DFT results

Task: estimate the r²SCAN result for GaB₂N₂P (I4̄m2).
Answer: volume of the unit cell (Z = 2) 115.7 Å³

Q: What does PBE+D3(BJ) give for Co₂SSe (P4mm)?
A: The volume of the unit cell is 63.37 Å³, the number of formula units Z is 1 and the volume per atom is 15.84 Å³.

Task: estimate the r²SCAN result for Na₂LiSn (Fm3̄m).
Answer: volume of the unit cell 407.5 Å³ and number of atoms in the cell 16

Task: estimate the GGA-PBEsol result for Y₂PdMn₃Ga₄ (P4̄m2).
Answer: volume of the unit cell 174.7 Å³, number of atoms in the cell 10 and volume per atom 17.47 Å³

Q: What does r²SCAN+U give for SrTi₃O₄ (Cmcm)?
A: The volume of the unit cell is 1984 Å³ and the number of atoms in the cell is 160.

Q: What does GGA-PBE give for Cu₂GeSe₃ (Cc)?
A: The volume of the unit cell is 536.2 Å³, the number of atoms in the cell is 24 and the volume per atom is 22.34 Å³.

Task: estimate the r²SCAN result for LiTa₂N₃ (P3₁12).
Answer: volume of the unit cell 178.2 Å³ and number of atoms in the cell 18

Task: estimate the GGA-PBEsol result for TiO2 (P3221).
Answer: volume of the unit cell (9 atoms) 177.3 Å³

Q: What does LDA give for Mg₄Zn₂S₄TeSe (Cm)?
A: The volume of the unit cell (24 atoms) is 546.7 Å³.

Task: estimate the BEEF-vdW result for NaSrSb (P6̄2m).
Answer: volume of the unit cell 296.3 Å³ and number of formula units Z 3

Task: estimate the r²SCAN result for Ba2Au3 (R-3m).
Answer: volume of the unit cell (hexagonal axes) 481.4 Å³ and number of formula units Z 3

Task: estimate the r²SCAN+SOC result for Pt7Au (Fm-3m).
Answer: volume of the unit cell (32 atoms) 497.1 Å³